Simulation summary

Task: estimate the PBEsol+DMFT result for FeN (space group I4/mmm).
Answer: electronic heat capacity coefficient γ 65.76 mJ/(mol K²)

Task: estimate the DFT-r2SCAN result for Ni4Ir2GaSi (space group P-4m2).
Answer: energy above hull 45 meV/atom, cohesive energy 5.36 eV/atom, states at Fermi level 0.88 per eV per atom, unenhanced Sommerfeld coefficient 16.56 mJ/(mol K²), density 12.36 g/cm³ and formation energy with spin-orbit coupling -0.308 eV/atom

Task: estimate the DFT-r2SCAN result for HfNbGaC (space group P-3m1).
Answer: energy above hull 35 meV/atom, cohesive energy 6.53 eV/atom, states at Fermi level 0.28 per eV per atom, unenhanced Sommerfeld coefficient 2.64 mJ/(mol K²), density 9.58 g/cm³ and formation energy with spin-orbit coupling -0.722 eV/atom

Q: What does DFT-r2SCAN give for Mo2RuSi (space group Immm)?
A: The energy above hull is 90 meV/atom, the cohesive energy is 5.82 eV/atom, the states at Fermi level is 0.52 per eV per atom, the unenhanced Sommerfeld coefficient is 4.92 mJ/(mol K²) and the density is 9.49 g/cm³.

Task: estimate the a learned potential, harmonic, on a structure that the potential relaxed and DFT didn't result for Cu2InGaS4 (space group I-4).
Answer: ratio of the lowest phonon gap's upper edge to its lower (1 if there is no gap) by a learned potential 1.05, zero-point energy by a learned potential 38.9 meV per atom and vibrational entropy at 298 K by a learned potential 248.8 J/(mol K)

Q: What does DFT-r2SCAN give for La2RhPt7P (space group Amm2)?
A: The energy above hull is 19 meV/atom, the cohesive energy is 6.11 eV/atom, the states at Fermi level is 0.42 per eV per atom, the unenhanced Sommerfeld coefficient is 10.8 mJ/(mol K²), the density is 14.55 g/cm³ and the formation energy with spin-orbit coupling is -0.951 eV/atom.

Q: What does PET-OMAD-S (machine-learned potential) give for AlGa5N6 (space group R3)?
A: The lowest optical phonon at the zone centre (negative if imaginary) is 139.0 cm⁻¹, the mean linear thermal expansion coefficient at 300 K is 3.931 10⁻⁶/K, the mean Grüneisen parameter at 300 K is 0.839, the heat capacity at constant pressure at 300 K is 210.8 J/(mol K) and the entropy at 298.15 K is 188.3 J/(mol K).

Task: estimate the r2SCAN+rVV10 result for Rb3Sn4Cl12 (space group Im-3).
Answer: energy above hull 84 meV/atom, cohesive energy 3.23 eV/atom, states at Fermi level 0.14 per eV per atom, unenhanced Sommerfeld coefficient 6.3 mJ/(mol K²), density 3.09 g/cm³ and formation energy with spin-orbit coupling -1.533 eV/atom

Task: estimate the DFT-r2SCAN result for Zr2Cu2Au (space group P4/mbm).
Answer: energy above hull 22 meV/atom, cohesive energy 4.85 eV/atom, states at Fermi level 0.91 per eV per atom, unenhanced Sommerfeld coefficient 10.75 mJ/(mol K²), density 9.85 g/cm³ and formation energy with spin-orbit coupling -0.344 eV/atom

Task: estimate the DFT-r2SCAN result for HfCoZn3 (space group P21/m).
Answer: energy above hull 40 meV/atom, cohesive energy 3.28 eV/atom, states at Fermi level 0.35 per eV per atom, unenhanced Sommerfeld coefficient 4.15 mJ/(mol K²), density 9.76 g/cm³ and formation energy with spin-orbit coupling -0.176 eV/atom

Q: What does DFT-r2SCAN give for FeCoAlGe (space group F-43m)?
A: The energy above hull is 160 meV/atom, the cohesive energy is 4.35 eV/atom, the states at Fermi level is 0.19 per eV per atom, the unenhanced Sommerfeld coefficient is 1.84 mJ/(mol K²) and the density is 7.72 g/cm³.

Task: estimate the DFT-r2SCAN result for Zr2Ga (space group I4/mcm).
Answer: heat capacity at constant pressure at 300 K 74.4 J/(mol K), specific heat at 300 K 0.295 J/(g K) and electrons part of heat capacity 1.8 J/(mol K)